First-principles data

formula	space group	case	observed	functional	remark	magnetic moment per atom [μB per atom]
monoclinic CoTi2Se4	C2/m	-	-	r2SCAN meta-GGA	-	0.00
orthorhombic Ge2N3H	Cmc21	-	-	r2SCAN meta-GGA	-	0.00
tetragonal RhPt5Zn4	P4/mmm	-	-	r2SCAN meta-GGA	-	0.17
tetragonal Fe3CoMn2	P4/mmm	P = 2.5 GPa	-	GGA-PBEsol	doubtful	0.44
Sc2Co7	C2/m	-	-	r2SCAN meta-GGA	-	1.16
triclinic MnGa2S2Se2	P1	-	-	LC-ωPBE	-	0.71
monoclinic Sr8Ag2Zn	C2/m	-	-	r2SCAN meta-GGA	-	0.00
orthorhombic ZnNi3O5	Pbcm	-	-	r2SCAN+U	the magnetic order is undecided	0.44
orthorhombic PuGa4	Imma	-	-	r2SCAN meta-GGA	-	0.00
monoclinic Na2CuNiF6	P21/c	-	-	r2SCAN meta-GGA	-	0.00
CuF2	Pbcn	-	-	r2SCAN meta-GGA	-	0.00
monoclinic Fe2Pd3Ni3	Pm	+1.5% equibiaxial strain in (001)	-	LAK	-	1.18
orthorhombic Gd3Si2B2	Immm	-	-	r2SCAN meta-GGA	the magnetic order is undecided	3.26
CoMnF6	P2/c	-	-	r2SCAN+U	-	0.00
tetragonal Rb3CrO4	I-42m	same cell size and shape as K3CrO4	-	GGA-PBEsol	-	0.12
monoclinic VSnS3Se	Pm	-	-	rev-vdW-DF2	-	0.10
monoclinic Li4ZnP2	Cc	-	-	r2SCAN+rVV10	-	0.00
hexagonal ZnWN2	P63/mmc	-	-	r2SCAN meta-GGA	-	0.00
tetragonal Eu4Sb2O	I4/mmm	+0.8% equibiaxial strain in (001)	-	r2SCAN meta-GGA	-	4.00
orthorhombic ScB12C2	Imma	-	-	r2SCAN meta-GGA	-	0.00
hexagonal Ni3Fe	P63/mmc	(0001)-oriented surface, d_slab = 8.0 Å	-	LDA (VWN)	-	1.15
MnNiSi	Pnma	-	saturation moment per atom = 0.837 μB (orthorhombic Co2P type, powder, Faraday method)	r2SCAN+rVV10	-	1.01
MnN2S2	P-1	-	-	r2SCAN+rVV10	-	0.00
cubic Si64Se	P-43m	-	-	r2SCAN meta-GGA	-	0.00